According to MACE-MPA-0 (machine-learned potential), SrCaRu2O6 (I-42m) has a cell volume of 243.9 Å³, a number of formula units Z of 2 and a volume per atom of 12.19 Å³. According to r2SCAN+rVV10, CeSCl (P2_1/c) has a unit-cell volume of 330.5 Å³, a number of atoms in the cell of 12 and a volume per atom of 27.54 Å³. At the r2SCAN+rVV10 level, GeSe (germanium selenide) (I4/m) shows a unit cell volume (Z = 8) of 447.2 Å³. According to GGA-PBEsol, Co3CuAl6 (P3m1) has a unit cell volume (10 atoms) of 136.6 Å³.